Simulation summary

Formula	Space group	Case	Method	Remark	(1+/0) charge transition level below the CBM [eV]
ZnTi(BO₃)₂	P2₁/c, No. 14	F-on-O substitution (F_{O}), 4e Wyckoff site, (x, y, z) = (0.06, 0.67, 0.9)	r2SCAN with HSE06 band edges	further charges may be stable	1.03
ZnInGaO4	R3m	Hf on Ga's site	r2SCAN with HSE06 band edges	further charges may be stable	0.03